{"formula": "Rb2MgO2", "sg": "Ibam", "xc": "r2SCAN+rVV10", "heat of formation [eV/atom]": -1.88}
{"formula": "LaAgO3", "sg": "Ama2", "case": "lattice fixed to that of LaCuO3", "xc": "GGA-PBEsol", "lowest zone-center optical phonon frequency (negative if imaginary) [cm-1]": 102.9}